Calculated properties

Compound & Space group & Case & Method & Seebeck coefficient at 300 K (doping 1e+18 per cm³) [μV/K] & Seebeck coefficient at 300 K (doping 1e+19 per cm³) [μV/K] & Seebeck coefficient at 300 K (doping 1e+20 per cm³) [μV/K] & Seebeck coefficient at 300 K (doping 1e+21 per cm³) [μV/K] \\
\hline
LaAgO$_{2}$ & P6$_{3}$/mmc & electrons & HSE06 with spin–orbit coupling & -582 & -385 & -198 & -59 \\